PET-MAD-S 1.6+D3(BJ) (machine-learned potential) run on tetragonal BaBiS2F (space group P4/nmm) finished: unit cell volume = 244.5 Å³, number of atoms in the cell = 10
r2SCAN+rVV10 run on tetragonal HgCdZn2S4 (space group I-42m) finished: volume of the conventional unit cell = 354.1 Å³, number of atoms in the cell = 16
AM05 run on CaSnBi2 (space group P4/mmm) finished: volume of the conventional unit cell = 117.2 Å³, number of formula units Z = 1
MACE-MPA-0+D3(BJ) (machine-learned potential) run on monoclinic NaSc2AgO4 (space group C2/m) finished: unit-cell volume = 195.8 Å³, number of formula units Z = 2, volume per atom = 12.24 Å³
r2SCAN run on tetragonal Y3Pd2 (space group P4/mbm) finished: conventional cell volume = 241.0 Å³, number of formula units Z = 2
PBEsol run on orthorhombic TaW3Mo8 (space group Immm) finished: unit cell volume (Z = 2) = 373.9 Å³
r2SCAN+D4 run on monoclinic NbS2I2 (space group C2/m) finished: unit cell volume (20 atoms) = 590.6 Å³
r2SCAN run on tetragonal SrSnO3 (space group I4/mcm) finished: volume of the conventional unit cell (Z = 4) = 266.3 Å³
r2SCAN+rVV10 run on tetragonal CaBeGe (space group P4/nmm) finished: volume of the unit cell (Z = 2) = 110.6 Å³, volume per atom = 18.44 Å³
MACE-MPA-0 (machine-learned potential) run on monoclinic CsLiMgS2 (space group C2/m) finished: conventional cell volume = 525.4 Å³, number of atoms in the cell = 20
r2SCAN0 run on gamma-CuI (space group F-43m) finished: volume of the unit cell = 222.6 Å³, number of formula units Z = 4
r2SCAN+rVV10 run on rhombohedral SrNi2Al (space group R-3m) finished: unit cell volume (hexagonal axes, 12 atoms) = 233.6 Å³
r2SCAN run on NbV2N (space group C2/m) finished: cell volume V = 99.26 Å³, number of formula units Z = 2
r2SCAN+rVV10 run on tetragonal SrCuSeF (space group P4/nmm) finished: volume of the conventional unit cell = 142.6 Å³, number of atoms in the cell = 8, volume per atom = 17.82 Å³
PBEsol run on CoMoN2 (space group P63/mmc) finished: cell volume = 70.40 Å³, number of atoms in the cell = 8, volume per atom = 8.800 Å³
r2SCAN run on Pd6Ag5Sn (space group Pmmm) finished: conventional cell volume = 195.0 Å³, number of formula units Z = 1